{"formula": "CaCu₂GeTe₄", "sg": "#5", "xc": "MACE-MPA-0 (machine-learned potential)", "cell volume [Å³]": 505.3, "number of atoms in the cell": 16}
{"formula": "AsCaO₈PSr₂", "sg": "#160", "xc": "r²SCAN", "cell volume (hexagonal axes) [Å³]": 509.1, "number of atoms in the cell": 39, "volume per atom [Å³]": 13.05}
{"formula": "N₄SiZr₂", "sg": "#6", "xc": "GGA-PBEsol", "cell volume [Å³]": 204.6, "number of atoms in the cell": 14}
{"formula": "cubic BiF₃", "xc": "GGA-PBE", "cell volume [Å³]": 193.2, "number of atoms in the cell": 16}
{"formula": "B2 BeTi", "xc": "GGA-PBEsol", "cell volume [Å³]": 24.51, "number of atoms in the cell": 2}
{"formula": "O₅Os₂P", "sg": "#141", "xc": "r²SCAN", "cell volume (Z = 4) [Å³]": 375.9}
{"formula": "BaTiPb2O6", "sg": "P4mm", "xc": "optPBE-vdW", "cell volume (10 atoms) [Å³]": 153.1}
{"formula": "lithium tin oxide (Li₈SnO₆)", "sg": "#148", "xc": "rigid-ion Morse (force field)", "cell volume (hexagonal axes, Z = 3) [Å³]": 401.5}
{"formula": "francium platinum telluride (Fr₂Pt₃Te₄)", "sg": "#69", "xc": "r2SCAN+rVV10", "cell volume (Z = 4) [Å³]": 1219, "volume per atom [Å³]": 33.86}
{"formula": "tetrataenite (FeNi)", "xc": "EAM (force field)", "remark": "not the ground state", "cell volume [Å³]": 22.67, "number of atoms in the cell": 2, "volume per atom [Å³]": 11.33}
{"formula": "Y3GaO", "sg": "Cmcm", "xc": "HSE", "cell volume [Å³]": 424.3, "number of formula units Z": 4}
{"formula": "Ta₈Hg intermetallic", "sg": "#139", "xc": "r²SCAN", "cell volume [Å³]": 329.3, "number of atoms in the cell": 18, "volume per atom [Å³]": 18.30}
{"formula": "AsGeS₄Zr₂", "sg": "#164", "xc": "HSE", "cell volume (Z = 2) [Å³]": 415.7}
{"formula": "barium palladium molybdenum oxide (Ba₂₃PdMo₈O₄₈)", "sg": "#83", "xc": "r2SCANh", "cell volume [Å³]": 1302, "number of formula units Z": 1}
{"formula": "Mg₆PdAl₂ intermetallic", "sg": "#189", "xc": "GGA-PBE", "cell volume (9 atoms) [Å³]": 178.5}
{"formula": "Zr4AuIn3", "sg": "P4/mmm", "xc": "optPBE-vdW", "cell volume [Å³]": 173.9, "number of formula units Z": 1}
{"formula": "CdMg₃S₃Se", "sg": "#25", "xc": "r2SCAN+D3(BJ)", "cell volume [Å³]": 190.6, "number of formula units Z": 1, "volume per atom [Å³]": 23.82}
{"formula": "C5H4N4O", "sg": "P21/c", "xc": "r2SCAN+rVV10", "cell volume [Å³]": 529.2, "number of formula units Z": 4}
{"formula": "Al₂FeIr₂NiTi₂", "sg": "#115", "xc": "MACE-MPA-0 (machine-learned potential)", "cell volume [Å³]": 109.0, "number of formula units Z": 1, "volume per atom [Å³]": 13.62}
{"formula": "Be₂Cd₂SeTe₃", "sg": "#38", "xc": "PET-MAD-S 1.6 (machine-learned potential)", "cell volume [Å³]": 430.4, "number of formula units Z": 2, "volume per atom [Å³]": 26.90}
{"formula": "Ni3CoPt2", "sg": "Pm", "xc": "GGA-PBEsol", "cell volume [Å³]": 145.8, "number of formula units Z": 2, "volume per atom [Å³]": 12.15}
{"formula": "ClCsI₂Pb", "sg": "#123", "xc": "GGA-PBE", "cell volume [Å³]": 236.6, "number of formula units Z": 1}
{"formula": "WNi4", "sg": "C2/m", "xc": "HISS", "remark": "doubtful: it relaxed to a cell whose proportions differ from the given one's by over 8%", "cell volume [Å³]": 130.0, "number of formula units Z": 2, "volume per atom [Å³]": 13.00}
{"formula": "ordered Mg₀.₅Zn₀.₅O", "sg": "#8", "xc": "GGA-PBE", "cell volume (24 atoms) [Å³]": 294.6}